Simulation summary

| compound | space group | functional | result |
|---|---|---|---|
| Y7Mg2Co2 | Imm2 | r²SCAN | Y-4d N(EF) per eV per Y atom 0.83; Co-3d N(EF) per eV per Co atom 0.25 |
| Y4PTe2Se | P2/m | r²SCAN+rVV10 | Y-4d N(EF) per eV per Y atom 0.62; P-3p N(EF) per eV per P atom 0.048; Te-5s N(EF) per eV per Te atom 0.004; Te-5p N(EF) per eV per Te atom 0.081; Se-4p N(EF) per eV per Se atom 0.047 |
| InPd₃Pt₂ | P2₁/m, monoclinic | r²SCAN | Pd-4d N(EF) per eV per Pd atom 0.73; Pt-5d N(EF) per eV per Pt atom 0.94; In-5s N(EF) per eV per In atom 0.096; In-5p N(EF) per eV per In atom 0.16 |
| Au₂GaYZn₂ | P-3m1, trigonal | r²SCAN | Y-4d N(EF) per eV per Y atom 0.81; Au-5d N(EF) per eV per Au atom 0.081; Zn-3d N(EF) per eV per Zn atom 0.008; Ga-4s N(EF) per eV per Ga atom 0.062; Ga-4p N(EF) per eV per Ga atom 0.37 |
| AgAl₂Au₂Ca | P-3m1, trigonal | r²SCAN | Ca-3d N(EF) per eV per Ca atom 0.37; Ag-4d N(EF) per eV per Ag atom 0.059; Au-5d N(EF) per eV per Au atom 0.080; Al-3p N(EF) per eV per Al atom 0.49 |
| Hf₅Mg | P-62m, hexagonal | r²SCAN | Hf-5d N(EF) per eV per Hf atom 0.67 |
| CuMnSn2Te5 | Cmc21 | r²SCAN+rVV10 | Cu-3d N(EF) per eV per Cu atom 0.36; Mn-3d N(EF) per eV per Mn atom 0.30; Sn-5s N(EF) per eV per Sn atom 0.13; Sn-5p N(EF) per eV per Sn atom 0.15; Te-5s N(EF) per eV per Te atom 0.012; Te-5p N(EF) per eV per Te atom 0.60 |
| CoTi₂V₃ | R-3m, rhombohedral | r²SCAN | Ti-3d N(EF) per eV per Ti atom 0.42; V-3d N(EF) per eV per V atom 0.47; Co-3d N(EF) per eV per Co atom 0.40 |
| Co₃La₃Zn | Cmcm, orthorhombic | r²SCAN | La-5d N(EF) per eV per La atom 0.69; La-4f N(EF) per eV per La atom 0.089; Co-3d N(EF) per eV per Co atom 0.48; Zn-3d N(EF) per eV per Zn atom 0.011 |
| HfPTi₃ | Pnma, orthorhombic | r²SCAN | Hf-5d N(EF) per eV per Hf atom 0.72; Ti-3d N(EF) per eV per Ti atom 0.92; P-3p N(EF) per eV per P atom 0.065 |
| Al₅Ru₆Si | Cmmm, orthorhombic | r²SCAN | Ru-4d N(EF) per eV per Ru atom 1.17; Al-3p N(EF) per eV per Al atom 0.14; Si-3p N(EF) per eV per Si atom 0.13 |
| Au₂Ga₂HfLa | P-6m2, hexagonal | r²SCAN | La-5d N(EF) per eV per La atom 1.02; La-4f N(EF) per eV per La atom 0.066; Hf-5d N(EF) per eV per Hf atom 0.84; Au-5d N(EF) per eV per Au atom 0.071; Ga-4s N(EF) per eV per Ga atom 0.017; Ga-4p N(EF) per eV per Ga atom 0.20 |
| FePtV | Cmcm, orthorhombic | r²SCAN | V-3d N(EF) per eV per V atom 0.82; Fe-3d N(EF) per eV per Fe atom 0.39; Pt-5d N(EF) per eV per Pt atom 0.29 |
| Fe₄HfV | F-43m, cubic | r²SCAN | Hf-5d N(EF) per eV per Hf atom 0.69; V-3d N(EF) per eV per V atom 1.22; Fe-3d N(EF) per eV per Fe atom 0.60 |
| AlIrZr₂ | P2₁/m, monoclinic | r²SCAN | Zr-4d N(EF) per eV per Zr atom 0.92; Ir-5d N(EF) per eV per Ir atom 0.37; Al-3p N(EF) per eV per Al atom 0.43 |
| Ce₂CrSe₆Tl₃ | C2/m, monoclinic | r²SCAN+rVV10 | Tl-6s N(EF) per eV per Tl atom 0.004; Tl-6p N(EF) per eV per Tl atom 0.042; Ce-5d N(EF) per eV per Ce atom 0.027; Ce-4f N(EF) per eV per Ce atom 2.59; Cr-3d N(EF) per eV per Cr atom 0.30; Se-4p N(EF) per eV per Se atom 0.024 |
| Ca₃Mg₄ | I4/mmm, tetragonal | r²SCAN | Ca-3d N(EF) per eV per Ca atom 0.61 |
| Ca2ZnIn3 | Pmm2 | r²SCAN | Ca-3d N(EF) per eV per Ca atom 0.42; Zn-3d N(EF) per eV per Zn atom 0.007; In-5s N(EF) per eV per In atom 0.035; In-5p N(EF) per eV per In atom 0.34 |
| Al₄MgRu | Pmma, orthorhombic | r²SCAN | Ru-4d N(EF) per eV per Ru atom 0.43; Al-3p N(EF) per eV per Al atom 0.20 |
| InPt₂RhY₃Zn₂ | Amm2, orthorhombic | r²SCAN | Y-4d N(EF) per eV per Y atom 0.99; Rh-4d N(EF) per eV per Rh atom 0.57; Pt-5d N(EF) per eV per Pt atom 0.19; Zn-3d N(EF) per eV per Zn atom 0.010; In-5s N(EF) per eV per In atom 0.047; In-5p N(EF) per eV per In atom 0.92 |
| Al₂GaSc₂ | P4/mbm, tetragonal | r²SCAN | Sc-3d N(EF) per eV per Sc atom 0.71; Ga-4s N(EF) per eV per Ga atom 0.065; Ga-4p N(EF) per eV per Ga atom 0.17; Al-3p N(EF) per eV per Al atom 0.27 |
| Ca2Zn4GaGe3 | P-4m2 | r²SCAN | Ca-3d N(EF) per eV per Ca atom 0.16; Zn-3d N(EF) per eV per Zn atom 0.011; Ga-4s N(EF) per eV per Ga atom 0.087; Ga-4p N(EF) per eV per Ga atom 0.26; Ge-4s N(EF) per eV per Ge atom 0.023; Ge-4p N(EF) per eV per Ge atom 0.26 |
| K5Pu3O12 | P-62m | r²SCAN+U | Pu-6d N(EF) per eV per Pu atom 0.007; Pu-5f N(EF) per eV per Pu atom 0.15; O-2p N(EF) per eV per O atom 0.030 |
| Al₆Zn₇ | R-3m, rhombohedral | r²SCAN | Zn-3d N(EF) per eV per Zn atom 0.014; Al-3p N(EF) per eV per Al atom 0.29 |
| GeHf₂Ni₉ | P4/mmm, tetragonal | r²SCAN | Hf-5d N(EF) per eV per Hf atom 0.070; Ni-3d N(EF) per eV per Ni atom 0.12; Ge-4s N(EF) per eV per Ge atom 0.009; Ge-4p N(EF) per eV per Ge atom 0.25 |
| AgBaSe₃Te | P2₁/m, monoclinic | r²SCAN+rVV10 | Ag-4d N(EF) per eV per Ag atom 0.015; Ba-5d N(EF) per eV per Ba atom 0.063; Te-5s N(EF) per eV per Te atom 0.006; Te-5p N(EF) per eV per Te atom 0.49; Se-4p N(EF) per eV per Se atom 0.17 |
| Al₂AuSc | Cmcm, orthorhombic | r²SCAN | Sc-3d N(EF) per eV per Sc atom 1.04; Au-5d N(EF) per eV per Au atom 0.084; Al-3p N(EF) per eV per Al atom 0.24 |
| SeSiY₂ | I4₁/amd, tetragonal | r²SCAN | Y-4d N(EF) per eV per Y atom 0.14; Si-3p N(EF) per eV per Si atom 0.19; Se-4p N(EF) per eV per Se atom 0.038 |
| Y2C | P-3m1 | r²SCAN+rVV10 | Y-4d N(EF) per eV per Y atom 0.68; C-2p N(EF) per eV per C atom 0.11 |
| AuZn₃ | Pmmn, orthorhombic | r²SCAN | Au-5d N(EF) per eV per Au atom 0.051; Zn-3d N(EF) per eV per Zn atom 0.005 |
| AlBaFGe | P4/nmm, tetragonal | r²SCAN | Ba-5d N(EF) per eV per Ba atom 0.043; Al-3p N(EF) per eV per Al atom 0.031; Ge-4s N(EF) per eV per Ge atom 0.002; Ge-4p N(EF) per eV per Ge atom 0.28; F-2p N(EF) per eV per F atom 0.003 |
| P₂Pd₁₅ | R-3, rhombohedral | r²SCAN | Pd-4d N(EF) per eV per Pd atom 0.28; P-3p N(EF) per eV per P atom 0.19 |